Computed values

[r²SCAN] CdHe₂HfF₆ in Fm3̄m, fixed CdHe₂TiF₆ cell: nearest-neighbor distance averaged over all atoms = 2.165 Å, mean distance between the hafnium site and the 6 closest atoms = 1.962 Å
[r²SCAN] Pt in Fm-3m, (110) surface, 9.7 Å film: nearest-neighbor distance averaged over all atoms = 2.678 Å, film thickness t from the outermost nuclear positions = 8.037 Å, shortest interatomic distance = 2.663 Å